Simulation summary

Q: What does PBEsol give for BaSrPo2 in P4/mmm?
A: The Hill shear modulus is 17.07 GPa, the Young's modulus E in the Hill approximation is 43.05 GPa, the ΔE$_{mix}$ vs. Fm-3m BaPo and Fm-3m SrPo is 17.95 meV/atom, the Poisson's ratio (Voigt–Reuss–Hill average) is 0.261, the longitudinal wave velocity of the polycrystalline aggregate is 2.870 km/s and the transverse sound velocity v$_t$ of the polycrystalline aggregate is 1.632 km/s.